Computed values

According to r2SCAN, ScCoPdIn (space group F-43m) has a unit cell volume of 264.6 Å³, a number of formula units Z of 4 and a volume per atom of 16.54 Å³. At the PBEsol level, In3Ga2AlSb6 (space group P3m1) shows a unit cell volume of 380.6 Å³ and a number of formula units Z of 1. At the HSE06 level, CeIrGe3 (space group I4mm) shows a unit cell volume (10 atoms) of 195.6 Å³. At the BEEF-vdW level, IrPt4Ni3 (space group I4/mmm) shows a cell volume V (Z = 2) of 224.5 Å³ and a volume per atom of 14.03 Å³. At the r2SCAN level, LaNiCu2 (space group P-1) shows a unit cell volume of 136.3 Å³ and a number of atoms in the cell of 8. At the PBEsol level, ZnGa2S4 (space group Fd-3m) shows a unit cell volume (Z = 8) of 1025 Å³ and a volume per atom of 18.31 Å³. At the r2SCAN+rVV10 level, TaSe2 (space group R-3m) shows a cell volume (hexagonal axes) of 202.7 Å³, a number of atoms in the cell of 9 and a volume per atom of 22.52 Å³. At the r2SCAN+rVV10 level, Ag2InGaTe2Se2 (space group C2) shows a unit cell volume of 460.8 Å³ and a number of formula units Z of 2. According to PBEsol, Cs2KAc3Te6 (space group C2/m) has a unit cell volume of 1038 Å³ and a number of atoms in the cell of 24. At the HSE06 level, Sr4PSbCl2 (space group P2/m) shows a volume of the conventional unit cell of 262.6 Å³ and a number of atoms in the cell of 8. At the AM05 level, Al4PN3 (space group P-43m) shows a unit cell volume (8 atoms) of 101.8 Å³. According to r2SCAN, LiPdRhO4 (space group Imma) has a conventional cell volume (Z = 4) of 309.7 Å³ and a volume per atom of 11.06 Å³.